Computed values

CoFe15 in Pm-3m | r²SCAN | total magnetic moment 39.94 μB per formula unit